r2SCAN meta-GGA gives MgS (space group R3m) a largest electro-optic tensor element r_ij of 0.72 pm/V, a largest EO figure of merit n³r of 5.28 pm/V and a largest n³r divided by the dielectric constant along the field of 0.83 pm/V.